## Y₃Ge₄(001) (Cmcm)/NbAu₂(112̄0) (P6/mmm)
r2SCAN+rVV10 results
work of separation per unit area: 2.72 J/m^2
minimum interfacial distance: 2.59 angstrom
Φ(Y₃Ge₄) − Φ(NbAu₂): -2.19 eV

## 2H-MoTe2 (P63/mmc), interstitial Mo
r2SCAN+rVV10 with HSE06 band edges results
unpaired-spin count for q = +2: 0.00
unpaired-spin count for q = +1: 1
unpaired-spin count for q = 0: 0.00
unpaired-spin count for q = -1: 1

## CrCoCl₆ (C2, monoclinic)
r2SCAN+U+rVV10 results
electron effective mass m*: 5.40 mₑ

## C5H8N2O (P-1)
r2SCAN+rVV10 results
hole mass along an axis tilted 29° from [111]: 6.6 mₑ
hole mass along an axis tilted 21° from [011̄]: 16 mₑ
hole mass along an axis tilted 9° from [11̄1̄]: 35 mₑ

## diamond cubic Si (Fd-3m), interstitial F next to interstitial F
HSE06 results
binding energy ((Fᵢ-Fᵢ)[+2] from Fᵢ[+1] + Fᵢ[+1], isolated defects minus complex): -0.17 eV
binding energy ((Fᵢ-Fᵢ)[0] from Fᵢ[-1] + Fᵢ[+1], isolated defects minus complex): 1.40 eV

## Cu₃Al(001) (Pmmn)/AgBr(100) (Fm3̄m)
r2SCAN+rVV10 results
minimum interfacial distance: 2.46 angstrom
interface dipole Δ: -0.98 eV

## V₆O₅F₁₉ (P1, triclinic)
r2SCAN+U+rVV10 results
crystal density: 3.37 g/cm³

## bismuth copper oxytelluride (BiCuOTe) (P4/nmm, tetragonal)
HSE06 + SOC results
intrinsic carrier density at 300 K: 2.4e+17 per cm³
intrinsic carrier density at 600 K: 8.3e+18 per cm³
intrinsic carrier density at 900 K: 3.8e+19 per cm³

## SnTl₂F₆ (P3̄m1, trigonal), p-type transport
HSE06 + SOC results
300 K Seebeck coefficient when doped to 1e+18 carriers per cubic centimeter: 826 μV/K
300 K Seebeck coefficient when doped to 1e+19 carriers per cubic centimeter: 628 μV/K
300 K Seebeck coefficient when doped to 1e+20 carriers per cubic centimeter: 429 μV/K
300 K Seebeck coefficient when doped to 1e+21 carriers per cubic centimeter: 228 μV/K

## L21 GaVRu₂
r2SCAN results
number of electrons in occupied 4d states per Ru atom: 7.4
mean energy of the filled ruthenium 4d states measured from the Fermi level: -2.98 eV
number of electrons in occupied 3d states per V atom: 3.7
mean energy of the filled vanadium 3d states measured from the Fermi level: -2.95 eV
number of electrons in occupied 4s states per Ga atom: 1.1
mean energy of the filled gallium 4s states measured from the Fermi level: -7.81 eV

## C₁₂H₁₄Cl₂N₆O₄ (P1̄, triclinic)
r2SCAN+rVV10 results
first-neighbor distance r(H–N): 1.02 angstrom
first-neighbor distance r(C–H): 1.08 angstrom
first-neighbor distance r(O–N): 1.21 angstrom
first-neighbor distance r(C–O): 1.22 angstrom
shortest N–N bond length: 1.34 angstrom
shortest C–C bond length: 1.39 angstrom

## Sr2SnS4 (Ama2), Sn on S's site, site 8c at 0.05 0.27 0.16
r2SCAN+rVV10 with HSE06 band edges results
(-1/-2) level relative to the valence band maximum: 3.08 eV
(-1/-2) level's depth below the conduction band minimum: 0.53 eV

## Mo₂C(110) with a Pt(001) overlayer
r2SCAN+rVV10 results
interfacial separation: 1.78 angstrom

## Cu₂RhY₈ (C2/m, monoclinic)
r2SCAN results
Y 4d projected DOS at the Fermi level (states/eV per Y atom): 0.72
Rh 4d projected DOS at the Fermi level (states/eV per Rh atom): 0.24
Cu 3d projected DOS at the Fermi level (states/eV per Cu atom): 0.065

## thallium antimony telluride (TlSbTe₂) (R3m, rhombohedral)
PET-OMat-S (machine-learned potential) results
remark: without LO-TO splitting
highest phonon wavenumber at q = 0 (without LO–TO splitting): 139 1/cm

## Nb₂O₅(110) with a Cu(111) overlayer
r2SCAN+rVV10 results
interfacial separation: 1.94 angstrom

## Pd₂ScLaGe₂ (P3̄m1, trigonal)
r2SCAN results
L* (CIELAB colour): 70
CIELAB a*: 1
yellowness (b*): -4
CIE 1976 a,b chroma: 4

## MgAt₂ (P4₂/nmc, tetragonal)
r2SCAN+D3(BJ) results
remark: without LO-TO splitting
highest phonon wavenumber at q = 0 (without LO–TO splitting): 303 1/cm

## iridium (Ir)
vdW-DF2 results
magnetic moment per atom: 0.00 Bohr magnetons per atom

## K2Sn2Se5 (C2/c)
r2SCAN+rVV10 shifted to the HSE06 gap results
long-wavelength index of refraction: 2.58
high-frequency dielectric constant: 6.68
n(589 nm): 3.10
static electronic birefringence: 0.229
birefringence Δn at 589 nm: 0.577
photon energy hν at the 1 per micron onset of direct absorption: 1.98 eV

## Zn₂Ir₃Fe (Cmmm, orthorhombic)
r2SCAN results
Fe 3d projected DOS at the Fermi level (states/eV per Fe atom): 0.22
Ir 5d projected DOS at the Fermi level (states/eV per Ir atom): 0.38
Zn 3d projected DOS at the Fermi level (states/eV per Zn atom): 0.017

## GaCdCsF₆ (Imma, orthorhombic)
r2SCAN results
effective mass of electrons along the crystallographic b axis: 0.51 mₑ
effective electron mass in the a direction: 0.54 mₑ
electron effective mass along c: 0.55 mₑ

## Rh₁₂VTi₃ (P4/mmm, tetragonal)
r2SCAN results
plasma frequency ωp: 5.54 eV
rms band velocity at the Fermi level: 4.92 ×10⁵ m/s
ρλ: 8.47 ×10⁻¹⁶ Ω m²
minimum plasma frequency: 5.11 eV
largest principal plasma frequency: 5.75 eV
ρλ product along the best axis: 7.89 ×10⁻¹⁶ Ω m²

## PbSe(110) (Fm3̄m)/Sc₄C₃(110) (I4̄3d) interface
r2SCAN+rVV10 with HSE06 band edges results
valence-band offset (PbSe minus Sc₄C₃): -0.772 eV
conduction-band offset (PbSe minus Sc₄C₃): -1.43 eV

## PdScP (P6̄2m, hexagonal)
r2SCAN+rVV10 results
calculated bandgap energy: 0.00 eV

## ZnFeO₂F₅ (Imma, orthorhombic)
r2SCAN+U results
energy above the ground-state hull: 71 meV atom⁻¹
crystal density: 3.36 g/cm³

## amorphous Si3N4, S on Si's site, mean over sites
HSE06 results
remark: this method failed its lab check in oxides; a learned potential made the glass
Anderson effective correlation energy U for the +1 charge state: -0.78 eV
Anderson effective correlation energy U for the 0 charge state: 2.54 eV

## ZrPb₂K₃S₆ (C2/m, monoclinic)
r2SCAN+rVV10 results
cell volume per atom: 25.9 Å3/atom

## Hg₂Mg₂S₃Se (Cmm2, orthorhombic)
GAM results
shear sound speed (polycrystalline): 1.922 km s⁻¹
Debye temperature from elastic constants: 215.1 K

## Zn₂MnSiO₆H₂ (P2₁/c, monoclinic)
r2SCAN+U results
number of electrons in occupied 3p states per Si atom: 0.9
centroid of the occupied Si 3p PDOS (E_VBM = 0): -6.20 eV
number of electrons in occupied 2p states per O atom: 5.2
centroid of the occupied O 2p PDOS (E_VBM = 0): -4.66 eV

## amorphous Al58Si35Ba7 oxide
r2SCAN+rVV10 results
remark: a learned potential made the glass; this method failed its lab check; its conductivities tend to be low
thermal conductivity (Allen-Feldman, 300 K): 0.963 W m⁻¹ K⁻¹
Dth at 300 K: 0.474 mm²/s

## GaCo₄Fe₂Si (0001) (R3̄m, rhombohedral)
r2SCAN results
workfunction: 4.59 eV